Ga3Al2As3P2 [Cm], +2.25% shear strain between [001] and [010] by r²SCAN => theoretical direct band gap 1.759 eV